{"compound": "orthorhombic Fe3Ni3Zn2C2", "space_group": "Fmmm, #69", "method": "DFT (PBEsol)", "energy of mixing from Fe3ZnC and Ni3ZnC in the Pm-3m structure [meV/atom]": 6.215, "Poisson's ratio (Hill average)": 0.302, "longitudinal speed of sound in a polycrystal [km/s]": 6.669, "transverse speed of sound in a polycrystal [km/s]": 3.550, "elastic Debye temperature [K]": 543.5}
{"compound": "hexagonal RbAcTe2", "space_group": "P63/mmc, #194", "method": "PET-MAD-S 1.6 (machine-learned potential)", "formation energy [eV/atom]": -1.7}
{"compound": "orthorhombic In2CuAu", "space_group": "Amm2, #38", "method": "r2SCAN meta-GGA", "lowest optical phonon at the zone centre (negative if imaginary) [cm⁻¹]": 50.70}
{"compound": "tetragonal CsBr2", "space_group": "I4/mmm, #139", "system": "(110) surface plane, film thickness 10.3 Å", "method": "HISS+SOC", "surface ionization energy [eV]": 6.5}
{"compound": "rhombohedral Mn3GeBr8", "space_group": "R-3m, #166", "method": "r2SCAN+U+rVV10", "shear modulus [GPa]": 11.2, "Young's modulus [GPa]": 28.5, "Poisson ratio": 0.28, "density [g/cm³]": 4.40, "hydrostatic bulk modulus [GPa]": 19.3, "universal anisotropy index": 2.0}
{"compound": "orthorhombic Er4GeS2", "space_group": "Cmcm, #63", "method": "r2SCAN meta-GGA", "formation energy [eV/atom]": -1.6}
{"compound": "Hf7Ir", "space_group": "I4/mmm", "method": "DFT (PBEsol)", "remark": "without LO-TO splitting", "highest zone-center phonon [cm-1]": 168}
{"compound": "cubic TiCoIrIn", "space_group": "F-43m, #216", "method": "r2SCAN meta-GGA", "interband ε2 (3 eV)": 23, "interband ε2 (5 eV)": 9.6}
{"compound": "rock-salt yttrium antimonide", "space_group": "Fm-3m, #225", "method": "r2SCAN+rVV10", "formation energy [eV/atom]": -1.4, "experiment": "formation enthalpy = -50 kcal/mol (NaCl type)"}
{"compound": "Ti3Nb2Pt", "space_group": "Cmmm", "method": "r2SCAN meta-GGA", "interband ε2 (0.5 eV)": 105, "interband ε2 (0.75 eV)": 76, "interband ε2 (1 eV)": 63, "interband ε2 (1.25 eV)": 45, "interband ε2 (1.5 eV)": 31, "interband ε2 (2 eV)": 23}
{"compound": "monoclinic ordered Lu2S2Te0.5Se0.5", "space_group": "C2/m, #12", "method": "r2SCAN meta-GGA", "formation energy [eV/atom]": -2.2}
{"compound": "perovskite HoVO3", "method": "r2SCAN+U, with HSE06's ε∞", "highest vibration at Γ, with the longitudinal shift [cm⁻¹]": 740}